DFT (r2SCAN) run on CaBi2O4 (#62) finished: field gradient Vzz (Ca) = 3.09 ×10²¹ V/m², field gradient's asymmetry (Ca) = 0.55, quadrupole coupling size (Ca) = 3.05 MHz, highest NQR line (Ca) = 0.632 MHz
DFT (r2SCAN) run on Pd4Zn3Si (#139) finished: field gradient Vzz (Pd) = -2.31 ×10²¹ V/m², field gradient's asymmetry (Pd) = 0.73, quadrupole coupling size (Pd) = 36.8 MHz, highest NQR line (Pd) = 10.2 MHz, field gradient Vzz (Si) = -0.06 ×10²¹ V/m², field gradient's asymmetry (Si) = 0.00